orthorhombic Ca3AlAs3 (calcium aluminum arsenide) in Cmce; HSE06 hybrid DFT; calculated minimum direct band gap 1.62 eV; calculated band gap in the presence of spin-orbit coupling 1.55 eV